r2SCAN+U run on perovskite MnVO₃ (space group Pnma) finished: E_hull = 57 meV per atom, density = 5.11 g/cc
r2SCAN+U run on Cu₈Fe₂O₅(PO₄)₄ (space group C2) finished: E_hull = 24 meV per atom, density = 4.33 g/cc
r2SCAN+U run on CuRuTaO₆ (space group Pc) finished: E_hull = 33 meV per atom, density = 7.39 g/cc, DFT+SOC formation energy = -1.835 eV/atom
r2SCAN+rVV10 run on CsMgRuCl₆ (space group P312) finished: E_hull = 52 meV per atom, energy of cohesion = 3.53 eV/atom, density = 2.93 g/cc